Calculated properties

Calculations on Sn2SiSe4 in Pnma with r2SCAN yield a total spin moment of 0.00 μB/formula unit.
Calculations on ReB3O8 in Amm2 with r2SCAN yield a total magnetic moment of 0.00 μB per formula unit.
With r2SCAN+SOC, we obtain for CN₂Nb₂Ti in P3m1 (remark: another spin order may be lower) a magnetic moment of 0.55 μB/formula unit.
With r2SCAN, we obtain for CuHfO₅V in Pnma a net magnetic moment per f.u. of 0.00 Bohr magnetons.
Calculations on BaMnSn in P4/nmm with LDA yield a magnetic moment per formula unit of 0.00 μB.
Calculations on AlGa₂N₃ in P3m1 with r2SCAN yield a magnetic moment of 0.00 μB/formula unit.
Calculations on CsCu₃O₂ in P3̄m1 with r2SCAN yield a total magnetic moment of 0.00 μB/formula unit.
With PBEsol, we obtain for CrHfN₃Zr in P3m1 a net magnetic moment of 0.00 μB per formula unit.